When anhydrous lithium hydroxide (P4/nmm) is calculated with r²SCAN0, the ΔEf is -1.7 eV per atom. Experimentally, it has a formation enthalpy of -487.5 kJ/mol (298 K, reaction-solution calorimetry).

We ran r2SCAN meta-GGA on a HfZrO(110) slab (P2_1/c) and found that its surface energy is 2.1 J/m².

We ran r2SCAN meta-GGA on an A15 V3Sb(100) slab (Pm-3n) and found that its surface energy is 2.2 J/m².

We ran r²SCAN+rVV10 on Nb5S8 (C2/m) and found that its V/N is 18 Å3/atom.

When Sr2CaF6 (Immm) is calculated with HSE06 hybrid DFT, the computed minimum direct band gap is 9.15 eV and the computed Eg^SOC is 9.07 eV.

When Ho2SiO4S (Pbcm) (at 600 K) is calculated with r2SCAN meta-GGA, the 50% quantile of the κL-weighted phonon frequency distribution for a 100 nm grain size is 71 cm-1 and the 90% quantile of the κL-weighted phonon frequency distribution for a 100 nm grain size is 342 cm-1.

When Rb2K2OCl2 (I4/mmm) is calculated with r²SCAN+rVV10 shifted to the HSE06 gap, the computed absorption onset relative to the band gap is 0.46 eV, the direct absorption edge (α = 10 μm⁻¹) is 5.94 eV, the 589 nm absorption coefficient due to k-conserving transitions is 0.00 per μm and the ideal PCE at 0.5 μm absorber thickness (direct transitions only) is 11.7 %.

When Mg2AgBi (P4/mmm) is calculated with r2SCAN meta-GGA, the principal component of the electric field gradient at the bismuth site is -39.8 ×10²¹ V/m², the bismuth electric field gradient (EFG) asymmetry parameter is 0.00, the Bi NQCC (absolute value) is 406 MHz and the highest NQR transition frequency for Bi is 67.6 MHz.

When K2AgNp2Se6 (P-1) is calculated with r²SCAN+rVV10, the distance to the convex hull is 111 meV/atom, the atomization energy per atom is 4.10 eV per atom, the calculated density is 5.61 g/cm^3 and the ΔHf (incl. SOC) is -1.279 eV per atom.

When Fm-3m CaTe(100) on Fm-3m CrN(100) is calculated with r²SCAN+rVV10 with HSE06 band edges, the VBO (CaTe relative to CrN) is -0.07 eV and the CBO (CaTe relative to CrN) is 0.33 eV.

When Cs2SeF2Cl4 (I4/mmm) (+0.75% uniaxial strain along [110]) is calculated with DFT-LDA, the computed minimum vertical band gap is 2.578 eV.

When BaSbO(BO3) (Pnma) is calculated with r²SCAN with spin–orbit coupling, the energy separation of the spin-split valence bands is 0.00 meV, the valence-band spin-splitting coefficient α is 0.00 eV Å, the SOC-induced conduction-band spin splitting is 0.00 meV and the coefficient α of the linear-in-k spin splitting in the conduction band is 0.00 eV Å.

When LaZnSi (P-6m2) is calculated with optB88-vdW, the mean density of states in a window of roughly ±0.4 eV centred on EF is 0.641 states/eV per atom.

When Sc8Cu2Au (C2/m) is calculated with r2SCAN meta-GGA, the elastic stiffness C44 is 50.4 GPa, the elastic stiffness C55 is 34.8 GPa, the elastic stiffness C66 is 29.3 GPa, the elastic stiffness C15 is 5.1 GPa, the elastic stiffness C25 is -1.2 GPa and the elastic stiffness C35 is -11.1 GPa.

We ran r²SCAN+U on Ba2La2Co4O11 (P2/m) and found that its largest sphere-integrated spin magnetisation is 2.60 Bohr magnetons.

We ran r2SCAN meta-GGA on a disodium peroxide(010) slab (Immm) (9.7 Å film) and found that its surface ionization potential is 4.0 eV.

We ran r²SCAN+rVV10 on Y6Ge2PTe3 (C2/m) and found that its ΔEf is -1.6 eV per atom.

When Fd-3m Fe3O4(100) on Amm2 BaTiO3(100) is calculated with r²SCAN+rVV10 (remark: this method failed a lab check: work of separation), the work of separation is 2.18 J/m².

When Pd3Bi2S2 (I2_13) is calculated with r2SCAN meta-GGA, the S NQCC (absolute value) is 0.927 MHz and the highest NQR transition frequency for S is 0.464 MHz.

When Ca9As2Se6 (P-31m) is calculated with r2SCAN meta-GGA, the bulk modulus B is 42 GPa.

We ran r2SCAN meta-GGA on Zr2Cd (I4/mmm) and found that its worst-axis resistivity scaling figure of merit ρ0 × λ is 17.9 ×10⁻¹⁶ Ω m².

We ran HSE06 hybrid DFT on Mg replacing Cu in Cu2MoSe4 (P-42m) (remark: further charges may be stable) and found that its (+/0) charge transition level above the VBM is 0.75 eV, its (+/0) charge transition level below the CBM is 0.61 eV, its (0/-) charge transition level above the VBM is 1.31 eV and its (0/-) charge transition level below the CBM is 0.04 eV.

When the InP–InAlAs (In fraction 0.25) heterointerface, (001) orientation, at the in-plane lattice constant of InP is calculated with HSE06 with spin–orbit coupling, the CBO (In0.25Al0.75As relative to InP) is 0.509 eV, the VBO (InP relative to In0.25Al0.75As) is -0.140 eV, the computed band gap Eg of InP is 1.384 eV and the computed band gap Eg of In0.25Al0.75As is 1.753 eV.

We ran r2SCAN meta-GGA on Mg5Sn6 (Immm) and found that its R(450 nm) is 45 %, its R(550 nm) is 87 %, its R(633 nm) is 93 % and its R(650 nm) is 93 %.